Simulation summary

compound; space group; system; functional; remark; RPBE dissociative adsorption energy of CH4 (adjacent fragments) [eV]
Mg4Rh7P6; Im-3m; (111) surface; RPBE; on the P side of (111), nearest to Rh; 1.08
HfPd3; Pm-3m; (1 1 1)-oriented surface; RPBE; on (111), nearest to Hf and Pd; 0.49